Simulation summary

BiHO6Se2 (Cmc2_1) | r²SCAN and r²SCAN+rVV10 (remark: signs depend on the cell's orientation) | ionic Pockels coefficient r33 -3.79 pm/V | ionic Pockels coefficient r42 -0.53 pm/V | ionic Pockels coefficient r23 -0.28 pm/V | ionic Pockels coefficient r13 -0.16 pm/V | ionic Pockels coefficient r51 0.22 pm/V
Ag2HgS3SiTe (Cm) | r²SCAN and r²SCAN+rVV10 (remark: signs depend on the cell's orientation) | ionic Pockels coefficient r42 9.68 pm/V | ionic Pockels coefficient r11 -3.14 pm/V | ionic Pockels coefficient r13 -3.47 pm/V | ionic Pockels coefficient r51 -2.47 pm/V | ionic Pockels coefficient r53 -1.06 pm/V | ionic Pockels coefficient r23 4.03 pm/V
gallium sesquitelluride (Imm2) | r²SCAN and r²SCAN+rVV10 (remark: signs depend on the cell's orientation) | ionic Pockels coefficient r13 1.22 pm/V | ionic Pockels coefficient r51 -0.06 pm/V | ionic Pockels coefficient r33 0.87 pm/V | ionic Pockels coefficient r42 0.14 pm/V | ionic Pockels coefficient r23 0.53 pm/V
Al2Se2Te (I4_1md) | r²SCAN and r²SCAN+rVV10 (remark: signs depend on the cell's orientation) | ionic Pockels coefficient r33 -0.20 pm/V | ionic Pockels coefficient r51 -0.63 pm/V | ionic Pockels coefficient r13 -0.29 pm/V
monoclinic Nb12O33W | r2SCAN (remark: signs depend on the cell's orientation) | ionic Pockels coefficient r22 -10.1 pm/V | ionic Pockels coefficient r61 -2.66 pm/V | ionic Pockels coefficient r32 -1.72 pm/V | ionic Pockels coefficient r12 -1.52 pm/V | ionic Pockels coefficient r43 -0.43 pm/V | ionic Pockels coefficient r41 0.55 pm/V
wurtzite magnesium telluride | r²SCAN and r²SCAN+rVV10 (remark: signs depend on the cell's orientation) | ionic Pockels coefficient r33 0.83 pm/V | ionic Pockels coefficient r51 -0.22 pm/V | ionic Pockels coefficient r13 -0.27 pm/V
Ba3Mo4O16Sr (P1) | r2SCAN (remark: signs depend on the cell's orientation) | ionic Pockels coefficient r33 0.18 pm/V | ionic Pockels coefficient r61 -0.18 pm/V | ionic Pockels coefficient r12 -0.15 pm/V | ionic Pockels coefficient r23 -0.14 pm/V | ionic Pockels coefficient r42 -0.13 pm/V | ionic Pockels coefficient r22 0.11 pm/V